{"formula": "Zr2Ru3Sb2", "sg": "R3m", "xc": "DFT-r2SCAN", "E_hull [meV atom⁻¹]": 0.0, "energy of cohesion [eV per atom]": 5.75, "theoretical density [g/cm³]": 9.42, "heat of formation with spin-orbit effects included [eV per atom]": -0.694}